First-principles data

r²SCAN+U and HSE06 predicts that VMgO2 (Fd-3m) has a highest polar LO phonon frequency of 657 cm^-1.